Computed values

PET-OMAD-S (machine-learned potential) predicts that BaRbAs (No. 216) has a formation energy per atom of -0.7 eV atom⁻¹.

r2SCAN gives Li3B4H15 (No. 65) a formation energy per atom of -0.3 eV atom⁻¹.

PET-OMAD-S (machine-learned potential) predicts that Mo5NbTi2 (No. 131) has a formation energy per atom of -0.1 eV atom⁻¹.

r2SCAN predicts that AuBa2GeSi2 (No. 69) has a formation energy per atom of -0.7 eV atom⁻¹.

r2SCAN+rVV10 predicts that C11H13N5 (C2/c) has a formation energy per atom of 0.0 eV atom⁻¹.

PBEsol predicts that AgLi5I6 (No. 157) has a formation energy per atom of -1.2 eV atom⁻¹.

revTPSS gives 3R-CuCNS (remark: doubtful: it includes the strain energy of another functional's geometry) a formation energy per atom of 0.2 eV atom⁻¹.

HSE06 predicts that Sc2TlRbS4 (No. 187) has a formation energy per atom of -1.7 eV atom⁻¹.

PBEsol gives MgBaO2 (No. 129) a formation energy per atom of -2.6 eV atom⁻¹.

r2SCAN predicts that Ga12Cu6Ca (No. 166) has a formation energy per atom of -0.1 eV atom⁻¹.

r2SCAN predicts that Sc3Zn8Al (R3m) has a formation energy per atom of -0.3 eV atom⁻¹.

MACE-MPA-0 (machine-learned potential) gives LaFe (Cmcm) a formation energy per atom of 0.1 eV atom⁻¹.